[r2SCAN+rVV10] K (110) deposited on fluorite-structured BaF2 (111) (remark: this method failed a lab check: a work of adhesion's change between two substrates): work of separation = 0.24 J/m², work of adhesion (at most twice the metal's surface energy) = 0.24 J/m²
[r²SCAN] MgCoAl3 (Pnma): width of hyperbolic range = 0.00 eV, mean interband ε2 from 800 to 2500 nm = 47
[PET-OMat-S (machine-learned potential)] orthorhombic Nb6WFe intermetallic (#38): volume = 17.1 Å³ per atom
[BEEF-vdW] rhombohedral Ti2SSeTe2 (#160): computed band gap = 0.23 eV
[r2SCAN+rVV10] TaNi3 (100) grown on NiAl (110): work of separation = 4.41 J/m², shortest distance across = 2.42 Å, contact potential = 0.0458 eV
[r²SCAN] hexagonal Sc3RhAl3Sn2 intermetallic (#189): absorption of a small sphere in water (400 to 700 nm) = 11 μm²/μm³, absorption of a small sphere in water (700 to 1350 nm) = 4.1 μm²/μm³
[r2SCAN + SOC] Ti2CoCu (P4/mmm): orbital moments (spins along c, Ti) = -0.008 μB, orbital moments (spins along c, Co) = 0.044 μB, orbital moments (spins along c, Cu) = 0.004 μB, orbital moments (spins along a, Ti) = -0.008 μB, orbital moments (spins along a, Co) = 0.045 μB, orbital moments (spins along a, Cu) = 0.004 μB
[r²SCAN] orthorhombic Zr6Co2Zn intermetallic (#71): net magnetic moment = 0.01 μB per atom
[r²SCAN] zinc-blende BeO: net magnetic moment = 0.00 μB per atom
[B3LYP] orthorhombic ytterbium chloride (YbCl2) (#61): computed least direct gap = 3.45 eV
[r2SCAN+rVV10] monoclinic C6H16Cl2CuN8O2S2 (#14): hole mass (at 11° from the normal to the ab plane) = 5.6 m_e, hole mass (along b) = 11 m_e, hole mass (at 11° from a) = 11 m_e
[HSE] hexagonal calcium phosphide (CaP) (#187): electronic permittivity = 7.12, refractive index = 2.67, birefringence = 0.749, reflectance below the gap = 0.207, electronic polarisability = 7.77 Å³ per formula unit
[r2SCAN + SOC] tetragonal SrLaMgNbO6 (#82), positive charge carriers (holes): Seebeck coefficient at 600 K (doping 1e+18 per cm³) = 822 μV/K, Seebeck coefficient at 600 K (doping 1e+19 per cm³) = 624 μV/K, Seebeck coefficient at 600 K (doping 1e+20 per cm³) = 427 μV/K, Seebeck coefficient at 600 K (doping 1e+21 per cm³) = 235 μV/K
[r²SCAN] Ba5Mg3 (P4/mmm): plasma frequency = 2.60 eV, rms Fermi velocity = 3.81 ×10⁵ m/s, resistivity times mean free path = 29.7 ×10⁻¹⁶ Ω m², lowest plasma frequency = 1.20 eV, highest plasma frequency = 3.07 eV, resistivity times mean free path along best axis = 21.7 ×10⁻¹⁶ Ω m²
[r2SCAN+U] monoclinic indium neptunium bromide (In3NpBr6) (#14): other spins edge below the valence band top = 0.52 eV, other spins edge above the conduction band bottom = 0.11 eV
[r²SCAN] tetragonal CeMnSbO (#129): formation energy = -1.96 eV per atom
[r2SCAN+rVV10] monoclinic cesium silver zirconium telluride (CsAgZrTe3) (#11): field gradient Vzz (Cs) = -5.10 ×10²¹ V/m², field gradient's asymmetry (Cs) = 0.46, quadrupole coupling size (Cs) = 0.423 MHz, highest NQR line (Cs) = 0.089 MHz, field gradient Vzz (Ag) = 1.13 ×10²¹ V/m², field gradient's asymmetry (Ag) = 0.48
[r²SCAN] NiAs-type ScTe (20-21) surface (#194): surface energy = 0.74 J/m²
[GGA-PBEsol] Ca2Al2O5 (Ima2), Ru substituting for Al (4-fold site), 1 in 8: net spin moment of the cell = 3 μB, largest spin moment on one atom = 1.593 μB
[r²SCAN] tetragonal lanthanum yttrium magnesium nitride (LaY2MgN) (#123): bulk modulus = 68 GPa
[r²SCAN] KAgTiF6 (P312): formation energy = -3.04 eV per atom
[r²SCAN] trigonal zinc scandium indium fluoride (ZnScInF6) (#149): mean on site force constant (Zn) = 173 N/m, mean on site force constant (Sc) = 315 N/m, mean on site force constant (In) = 23 N/m, mean on site force constant (F) = 97 N/m
[r2SCAN+U] monoclinic CaCo2Si4O12 (#5): Curie Weiss temperature = -79 K
[r²SCAN] LaRh2/H-terminated diamond (111) interface: interface energy = 0.21 J/m²
[MACE-MPA-0 (machine-learned potential)] orthorhombic VRhCoIr intermetallic (#47): bulk modulus = 272 GPa
[the study of adsorption in BEEF-vdW (on RPBE's structures)] cubic tantalum vanadium carbide (Ta3V3C) (#227), (111) surface: spread of the adsorption energy of CO over BEEF-vdW's ensemble = 0.24 eV
[PET-MAD-S 1.6+D3(BJ) (machine-learned potential)] MgSnSbAs (Cc): bulk modulus = 46 GPa
[r²SCAN] monoclinic ordered Sc0.25Al0.75N (#8): energy above hull = 157 meV/atom, cohesive energy = 5.86 eV/atom, density = 3.33 g/cm³
[optB88-vdW] tetragonal Ti5Au intermetallic (#123): density of states within about 0.2 eV of the Fermi level = 1.231 states/eV per atom
[r²SCAN] tetragonal VPt intermetallic (#123): rms displacement at 298 K (V, c) = 0.057 Å, rms displacement at 298 K (V, perpendicular to c) = 0.066 Å, rms displacement at 298 K (Pt, c) = 0.070 Å, rms displacement at 298 K (Pt, perpendicular to c) = 0.051 Å
[r2SCAN with HSE06 band edges] monoclinic La2SiO5 (#15), substitutional N on the O site, 8f site at (0.2, 0.44, 0.43): zero phonon line (electron capture at charge 0) = 3.38 eV, relaxation energy (electron capture at charge 0) = 1.22 eV, mean phonon energy (electron capture at charge 0) = 59 meV, lower bound on the Huang Rhys factor (electron capture at charge 0) = 20.7, emission peak if radiative (electron capture at charge 0) = 2.17 eV
[r²SCAN] tetragonal strontium gold fluoride (SrAuF4) (#140): mean electron effective mass = 43.00 electron masses